Formula  Space group  Functional  Result
HfTiS6  Pm  HSE06+D3  volume of the unit cell 147.8 Å³; number of formula units Z 1
MgMoN2  P63/mmc  r2SCAN  unit-cell volume 77.20 Å³; number of formula units Z 2; volume per atom 9.649 Å³